Calculated properties

crystal  symmetry  system  functional  remark  result
Fm-3m ThP(100) on Pnma LaYO3(100)  -  -  r2SCAN+rVV10  this method failed a lab check: work of separation  work of interfacial separation 1.49 J/m2
YNi5Si2  Immm  -  r²SCAN  -  magnetic moment 0.00 μB/atom
CdZnTeSe  Cc  -  r2SCAN+rVV10 and r2SCAN  -  highest longitudinal piezoelectric constant e 0.13 C/m²; maximum longitudinal piezoelectric strain coefficient 2.1 pC/N; largest piezoelectric shear constant d 3.6 pC/N; abs(d_h) 0.4 pC/N; effective g_33 along the optimum direction 23.2 mV m/N; max. coupling kt² 0.2 %
Zr3N2  Immm  -  r²SCAN  -  bulk elastic modulus 193 GPa
Ag2Zn3Ga2  C2/m  (001) surface, 13.0 Å film  AM05  -  density of states N(E) averaged over approximately E_F ± 0.2 eV 0.256 states/eV per atom
ZrAuCu  P-6m2  -  HSE06  -  density of states N(E) averaged over approximately E_F ± 0.2 eV 0.496 states/eV per atom; ⟨v_F⟩ 5.158 10⁵ m/s
La4O3N2  C2/m  -  r²SCAN  -  shear modulus μ 37.6 GPa; elastic modulus (E) 99.2 GPa; Poisson ratio 0.32; density ρ 6.02 g/cc; bulk modulus 91.9 GPa; universal anisotropy index A^U 0.95
Rb3Tb2TmTe6  C2/m  -  r2SCAN+rVV10  -  ΔE(VB1–VB2) 0.00 eV
BiIn2IrO8(010) slab  Cmmm  top layer 2 O, then BiIn2IrO4  r²SCAN  -  position of filled surface states above the valence band edge 0.16 eV; direction-averaged surface stress (tensile positive) 1.2 N/m
rhombohedral alite (Ca3SiO5)  -  conduction-band electrons  HSE06 with spin–orbit coupling  -  S (300 K, doping 1e+18 cm⁻³) -404 uV/K; S (300 K, doping 1e+19 cm⁻³) -213 uV/K; S (300 K, doping 1e+20 cm⁻³) -70 uV/K
LaHfIr2  P4/mmm  -  r²SCAN  -  lowest q = 0 optical phonon frequency ν_opt (minus sign if imaginary) 69.26 1/cm; ab-plane electron-phonon resistivity at 300 K 39.01 μΩ-cm; ρ_c (phonon-limited, 300 K) 41.03 μΩ-cm; λ_ep 0.994; electron mean free path λ (300 K) 3.908 nm
K2TiO3  Cmcm  -  r2SCAN shifted to the HSE06 gap  -  threshold energy for direct absorption of 1 per micrometer 5.23 eV; theoretical optical absorption onset relative to E_g 0.03 eV; threshold energy for direct absorption of 10 per micrometer 5.46 eV; absorption coefficient at 589 nm from direct transitions 0.00 per μm; ideal PCE at 0.5 μm absorber thickness (direct transitions only) 0.0 %